Simulation summary

| crystal | symmetry | theory | result |
|---|---|---|---|
| ScY2Rb3Se6 | C2/m, no. 12 | r2SCAN+rVV10 | conduction-band density-of-states effective mass 1.5 mₑ; effective DOS Nc (T = 300 K) 4.6e+19 cm⁻³; gap to the next-higher conduction band 0.25 eV; effective mass (holes) 0.71 mₑ; hole density-of-states effective mass 1.4 mₑ; VB effective density of states at 300 K 4.1e+19 cm⁻³ |
| BeCr2S4 | Fd-3m | r2SCAN meta-GGA | conduction-band density-of-states effective mass 0.98 mₑ; effective DOS Nc (T = 300 K) 2.4e+19 cm⁻³; energy distance to the next-lowest conduction band with the same spin orientation 0.05 eV; effective mass (holes) 4.1 mₑ; hole density-of-states effective mass 9.4 mₑ; VB effective density of states at 300 K 7.3e+20 cm⁻³ |
| CaGaAlSe4 | P4/nbm | r2SCAN+rVV10 | conduction-band density-of-states effective mass 0.37 mₑ; effective DOS Nc (T = 300 K) 5.6e+18 cm⁻³; gap to the next-higher conduction band 0.70 eV; effective mass (holes) 0.72 mₑ; hole density-of-states effective mass 2.1 mₑ; VB effective density of states at 300 K 7.7e+19 cm⁻³ |
| Hg2Fr3F7 | I4/mmm, no. 139 | r2SCAN meta-GGA | conduction-band density-of-states effective mass 0.47 mₑ; effective DOS Nc (T = 300 K) 8e+18 cm⁻³; gap to the next-higher conduction band 1.30 eV; effective mass (holes) 1.6 mₑ; hole density-of-states effective mass 6.6 mₑ; VB effective density of states at 300 K 4.3e+20 cm⁻³ |
| C14H10N4O6 | P21/c, no. 14 | r2SCAN+rVV10 | conduction-band density-of-states effective mass 6.3 mₑ; effective DOS Nc (T = 300 K) 4e+20 cm⁻³; gap to the next-higher conduction band 0.00 eV; effective mass (holes) 9.2 mₑ; hole density-of-states effective mass 9.0 mₑ; VB effective density of states at 300 K 6.7e+20 cm⁻³ |
| ordered K0.5Li0.5F | P4/nmm, no. 129 | r2SCAN meta-GGA | conduction-band density-of-states effective mass 0.62 mₑ; effective DOS Nc (T = 300 K) 1.2e+19 cm⁻³; gap to the next-higher conduction band 1.68 eV; effective mass (holes) 2.3 mₑ; hole density-of-states effective mass 9.5 mₑ; VB effective density of states at 300 K 7.4e+20 cm⁻³ |
| BaHBr | P4/nmm, no. 129 | r2SCAN+rVV10 | conduction-band density-of-states effective mass 0.53 mₑ; effective DOS Nc (T = 300 K) 9.7e+18 cm⁻³; gap to the next-higher conduction band 1.06 eV; effective mass (holes) 1.1 mₑ; hole density-of-states effective mass 1.4 mₑ; VB effective density of states at 300 K 4.2e+19 cm⁻³ |
| K3VO3Se | R3c | r2SCAN meta-GGA | conduction-band density-of-states effective mass 13 mₑ; effective DOS Nc (T = 300 K) 1.1e+21 cm⁻³; gap to the next-higher conduction band 0.00 eV; effective mass (holes) 21 mₑ; hole density-of-states effective mass 25 mₑ; VB effective density of states at 300 K 3.2e+21 cm⁻³ |